Calculated properties

PBE predicts that MgTi2O4 (P-4m2) has an energy of formation of -2.83 eV per atom.